K₂PdH₃Br (Amm2)
functional: r2SCAN
volume of the conventional unit cell (14 atoms): 267.6 Å³

LiZr₃TaN₆ (C2)
functional: r2SCAN
volume of the conventional unit cell (Z = 2): 272.6 Å³